DFT results

C8H6O2N2S4 [P-1] / r²SCAN+rVV10 / ratio of bulk modulus to shear modulus 2.35 / longitudinal sound velocity v_L 3.52 km/s / transverse elastic wave velocity v_t 1.83 km/s / average sound velocity 2.05 km/s / Debye temperature 267 K / κ_min 0.76 W/m-K
CuRh(SO4)2 [C2/m, No. 12], (1 1 0) surface, outermost layer O, subsurface S and 3 O / r2SCAN / electron work function 7.79 eV